DFT results

At the r²SCAN level, the Ni interstitial in Ti3GaC (Cmcm, orthorhombic) shows a binding energy of a single interstitial Ni atom of -1.97 eV, a volume occupied by a single inserted Ni atom of 15.5 Å^3 and a change in the cell's net magnetic moment due to a single nickel interstitial of 0.00 μB.